Simulation summary

At the PET-OMat-S (machine-learned potential) level, Al4P3As in No. 160 shows a unit-cell volume (hexagonal axes) of 516.4 Å³ and a number of formula units Z of 3.
According to DFT-r2SCAN, CaNa4Sb2 in No. 166 has a unit-cell volume (hexagonal axes, Z = 3) of 597.9 Å³.
According to DFT-r2SCAN, CuNi4La2Ge3 in No. 99 has a unit-cell volume of 170.6 Å³ and a number of formula units Z of 1.
At the DFT-r2SCAN level, Pd3Ca2Ge in No. 166 shows a unit-cell volume (hexagonal axes) of 336.2 Å³ and a number of formula units Z of 3.